DFT results

Ga2CS in P3m1
functional: DFT (PBEsol)
remark: doubtful
conventional cell volume (Z = 1): 65.03 Å³
volume per atom: 16.26 Å³

Li3LaBi2 in P-3m1
functional: optB88-vdW
unit cell volume: 148.3 Å³
number of formula units Z: 1

Ag2ZnPbTe4 in I-42m
functional: HISS
unit cell volume: 522.8 Å³
number of atoms in the cell: 16

NH4CrCl3 in Cc
functional: r2SCAN+rVV10
unit-cell volume (36 atoms): 507.2 Å³

Co2Pd3 in R-3m
functional: MEAM (force field)
unit-cell volume (hexagonal axes): 200.8 Å³
number of formula units Z: 3
volume per atom: 13.39 Å³

Ti2PdIn in P4/mmm
functional: DFT (r2SCAN)
unit cell volume: 69.40 Å³
number of atoms in the cell: 4
volume per atom: 17.35 Å³

TiWC2 in R-3m
functional: DFT (r2SCAN)
cell volume V (hexagonal axes, 24 atoms): 242.9 Å³
volume per atom: 10.12 Å³

ScZr4B4C3 in P-3m1
functional: DFT (r2SCAN)
unit cell volume (Z = 1): 140.2 Å³

V3Cu2 in I4/mmm
functional: N12
conventional cell volume: 124.7 Å³
number of atoms in the cell: 10

Sr2AlBiO6 in I4/m
functional: PET-MAD-S 1.6 (machine-learned potential)
unit-cell volume: 250.6 Å³
number of atoms in the cell: 20

Cd2BaP2 in I4/mmm
functional: vdW-DF3-opt2
unit cell volume (10 atoms): 244.1 Å³

WTaC2 in P4/mmm
functional: MACE-MPA-0 (machine-learned potential)
cell volume V (4 atoms): 43.20 Å³

LiNaBi2Te4 in Cmmm
functional: SevenNet-l3i5 (machine-learned potential)
volume of the conventional unit cell (16 atoms): 502.5 Å³
volume per atom: 31.40 Å³

Tl4Tb3TmS8 in R-3m
functional: r2SCAN+rVV10
unit cell volume (hexagonal axes): 1231 Å³
number of formula units Z: 3

BaSc2SnO6 in R32
functional: DFT (r2SCAN)
unit cell volume (hexagonal axes): 403.6 Å³
number of atoms in the cell: 30

Re3S4Cl in P-1
functional: PBE+D3(BJ)
unit cell volume (16 atoms): 322.3 Å³
volume per atom: 20.15 Å³

BaHg in Pm-3m
functional: DFT (r2SCAN)
unit cell volume (2 atoms): 71.81 Å³

Y2CoReCSi2 in Cm
functional: DFT (PBEsol)
unit cell volume (14 atoms): 223.2 Å³

Sc2GaAl2N5 in F222
functional: hybrid DFT (HSE06)
conventional cell volume: 484.8 Å³
number of atoms in the cell: 40

PdAsTe in P213
functional: DFT (r2SCAN)
conventional cell volume: 258.4 Å³
number of formula units Z: 4

Ag6SbAsO8 in P23
functional: DFT (r2SCAN)
cell volume V: 239.8 Å³
number of atoms in the cell: 16

La2VNiO6 in R-3
functional: MACE-MPA-0 (machine-learned potential)
remark: not the ground state
unit-cell volume (hexagonal axes): 368.1 Å³
number of formula units Z: 3

HfTiO4 in Pc
functional: MACE-MPA-0+D3(BJ) (machine-learned potential)
unit cell volume (12 atoms): 130.4 Å³
volume per atom: 10.87 Å³

SrLiIn2Sn in I4mm
functional: r2SCAN+SOC
volume of the conventional unit cell (Z = 2): 266.1 Å³